Computed values

r2SCAN gives ScPt9In4 (space group P63/mmc) a compression modulus of 166 GPa. PBEsol predicts that NiRhAl4 (space group P4/mmm) has a compression modulus of 126 GPa. PBEsol predicts that Mg2ZnCd3Se4Te2 (space group P1) has a compression modulus of 48 GPa. PBEsol gives Ag2InAlTe4 (space group I-4) a compression modulus of 47 GPa.